When negative charge carriers (e⁻) in BaBi2O4 (C2/m, no. 12) is calculated with r2SCAN + SOC, the highest power factor over relaxation time (300 K) is 10 ×10¹⁰ W/(m K² s), the highest power factor over relaxation time (600 K) is 21 ×10¹⁰ W/(m K² s) and the highest power factor over relaxation time (900 K) is 29 ×10¹⁰ W/(m K² s).
When holes in K2UGeO6 (P42/m) is calculated with r2SCAN + SOC, the Seebeck coefficient at 300 K (doping 1e+18 per cm³) is 658 μV/K, the Seebeck coefficient at 300 K (doping 1e+19 per cm³) is 460 μV/K, the Seebeck coefficient at 300 K (doping 1e+20 per cm³) is 266 μV/K and the Seebeck coefficient at 300 K (doping 1e+21 per cm³) is 102 μV/K.
We ran DFT (PBEsol) on CoIr2Sc3 (Cmmm, no. 65) and found that its formation energy is -0.80 eV/atom.
When Bi2Li8O10Pd (C2/m, no. 12) is calculated with DFT (r2SCAN), the vibrational free energy (50 K) is 63 meV/atom, the vibrational free energy (100 K) is 62 meV/atom, the vibrational free energy (200 K) is 54 meV/atom, the vibrational free energy (298 K) is 38 meV/atom, the vibrational free energy (600 K) is -47 meV/atom and the vibrational free energy (1000 K) is -216 meV/atom.